{"compound": "SnNi4Sr2Sb3", "space_group": "P-4m2", "system": "121Sb Mössbauer spectrum", "method": "r²SCAN", "mean isomer shift against InSb [mm/s]": 1.54}
{"compound": "Pr2Mn3Sb4S12", "space_group": "P-1", "system": "121Sb Mössbauer spectrum", "method": "r²SCAN", "mean isomer shift against InSb [mm/s]": -6.44}